First-principles data

At the r²SCAN+rVV10 level, Pm-3m TiRe(110) on P21/c SrBiO3(10-1) shows a shortest nearest-neighbour distance across the interface of 1.98 Å and an interface dipole potential of 1.32 eV.

At the r²SCAN+rVV10 level, P6322 CaTa4O11(10-12) on Fm-3m GeTe(110) shows a shortest nearest-neighbour distance across the interface of 1.86 Å.

According to r²SCAN+rVV10, an orthorhombic SrSn(010)/InSe(0001) (P6<sub>3</sub>/mmc) junction has a shortest nearest-neighbour distance across the interface of 3.13 Å and an interface dipole potential of -2.24 eV.

According to r²SCAN+rVV10, a body-centered cubic Li(100)/orthorhombic Pd<sub>3</sub>Te<sub>2</sub>(010) junction has a shortest nearest-neighbour distance across the interface of 2.38 Å.

At the r²SCAN+rVV10 level, a tetragonal Sn(110)/rhombohedral NaScO<sub>2</sub>(10-14) junction, coincidence cell 2 shows a shortest nearest-neighbour distance across the interface of 2.25 Å and an interface dipole potential of 1.48 eV.

According to r²SCAN+rVV10, an orthorhombic Ni<sub>2</sub>Si(001)/orthorhombic Sr<sub>2</sub>Si(100) junction has a shortest nearest-neighbour distance across the interface of 2.33 Å and an interface dipole potential of 2.73 eV.

According to r²SCAN+rVV10, P41212 SiO2(101) on P63mc AlN(11-20), fit 2 has a shortest nearest-neighbour distance across the interface of 1.69 Å.

According to r²SCAN+rVV10, a trigonal TiTe<sub>2</sub>(0001)/tetragonal AlGaAs<sub>2</sub>(112) [zincblende (110)] junction has a shortest nearest-neighbour distance across the interface of 3.61 Å and an interface dipole potential of 0.0907 eV.

According to r²SCAN+rVV10, a trigonal GeO<sub>2</sub>(10-10)/tetragonal Rb<sub>2</sub>HgO<sub>2</sub>(110) junction has a shortest nearest-neighbour distance across the interface of 1.72 Å.

According to r²SCAN+rVV10, P41212 SiO2(100) on Fm-3m CaSe(100) has a shortest nearest-neighbour distance across the interface of 2.21 Å.

According to r²SCAN+rVV10, a cubic RuAl(110)/cuprite Cu<sub>2</sub>O(110) junction has a shortest nearest-neighbour distance across the interface of 2.14 Å.

At the r²SCAN+rVV10 level, an orthorhombic Ti<sub>3</sub>B<sub>4</sub>(001)/zinc-blende BN(110) junction shows a shortest nearest-neighbour distance across the interface of 2.01 Å and an interface dipole potential of -0.71 eV.

At the r²SCAN+rVV10 level, a cubic TaIr<sub>3</sub>(100)/cubic FeSi(100) junction shows a shortest nearest-neighbour distance across the interface of 2.22 Å and an interface dipole potential of 0.46 eV.

According to r²SCAN+rVV10, a hexagonal Cd(10-10)/monoclinic Al<sub>2</sub>O<sub>3</sub>(100) junction has a shortest nearest-neighbour distance across the interface of 2.84 Å and an interface dipole potential of 0.693 eV.

According to r²SCAN+rVV10, a trigonal GeO<sub>2</sub>(10-11)/cubic In<sub>2</sub>O<sub>3</sub>(100) junction has a shortest nearest-neighbour distance across the interface of 1.70 Å.

At the r²SCAN+rVV10 level, a cubic ZrIr<sub>3</sub>(111)/orthorhombic BiNbO<sub>4</sub>(010) junction shows a shortest nearest-neighbour distance across the interface of 2.00 Å and an interface dipole potential of 1.22 eV.

At the r²SCAN+rVV10 level, Pnma PtSi(101) on F-43m SiGe(110) shows a shortest nearest-neighbour distance across the interface of 2.38 Å and an interface dipole potential of 0.0310 eV.

At the r²SCAN+rVV10 level, a CsCl-type HoMg(111)/rhombohedral Al<sub>2</sub>O<sub>3</sub>(0001) junction shows a shortest nearest-neighbour distance across the interface of 2.40 Å and an interface dipole potential of 0.84 eV.

At the r²SCAN+rVV10 level, a SiO<sub>2</sub>(100) (P4<sub>1</sub>2<sub>1</sub>2)/antiferroelectric PbZrO<sub>3</sub>(100) junction shows a shortest nearest-neighbour distance across the interface of 1.59 Å.

According to r²SCAN+rVV10, a B1 HoS(100)/tetragonal TeO<sub>2</sub>(100) junction has a shortest nearest-neighbour distance across the interface of 2.07 Å and an interface dipole potential of -0.85 eV.

At the r²SCAN+rVV10 level, Pm-3m Ti3AlN(110) on R-3c AlF3(11-20) shows a shortest nearest-neighbour distance across the interface of 1.97 Å and an interface dipole potential of -2.20 eV.

According to r²SCAN+rVV10, a hexagonal Zn(0001)/ilmenite-type CaSnO<sub>3</sub>(0001) junction has a shortest nearest-neighbour distance across the interface of 2.67 Å and an interface dipole potential of 2.58 eV.

At the r²SCAN+rVV10 level, an α-Co<sub>2</sub>Si(001)/sillenite-type Bi<sub>12</sub>SiO<sub>20</sub>(110) junction shows a shortest nearest-neighbour distance across the interface of 1.69 Å and an interface dipole potential of 0.62 eV.

According to r²SCAN+rVV10, a cubic TiN(100)/tetragonal TlInSe<sub>2</sub>(211) junction has a shortest nearest-neighbour distance across the interface of 2.32 Å and an interface dipole potential of -1.03 eV.